HSE12 run on SnZrSSe3 (P21/m) finished: theoretical direct band gap = 1.900 eV
r2SCAN meta-GGA run on TiPtGe (P2_1/m, monoclinic) finished: DOS near E_F (about ±0.2 eV) = 0.652 states/eV per atom, modulus of rigidity (Hill average) = 52.74 GPa, Young's modulus (Voigt–Reuss–Hill average) = 142.6 GPa, Poisson's ratio (Hill) = 0.351, longitudinal acoustic velocity (polycrystalline average) = 4.527 km s⁻¹, polycrystalline transverse sound velocity = 2.167 km s⁻¹
r2SCAN meta-GGA run on MgPd5Se (P4/mmm, tetragonal) finished: minimum Pd–Se interatomic distance = 2.54 angstrom, minimum Mg–Pd interatomic distance = 2.79 angstrom, closest Pd–Pd contact distance = 2.79 angstrom
r2SCAN+rVV10 shifted to the HSE06 gap run on AmI2 (americium(II) iodide) (P2_1/c, monoclinic) finished: theoretical absorption onset relative to the band gap = 0.14 eV, direct optical absorption onset E_onset at 10 μm⁻¹ = 2.74 eV, α_dir(589 nm) = 0.00 per μm, maximum theoretical PV efficiency for a 0.5-micrometer-thick absorber (direct absorption only) = 11.6 %